First-principles data

## TlTeF₅ (space group #62)
r2SCAN+rVV10 results
mean Bader effective charge QB of Tl: 0.92 e
mean Bader effective charge QB of Te: 2.78 e
mean Bader effective charge QB of F: -0.74 e

## glassy silicon-selenium (27 at.% Si and 73 at.% Se)
r2SCAN with HSE06's shift results
remark: a learned potential made the glass
index of refraction (n) for 1550 nm light: 2.149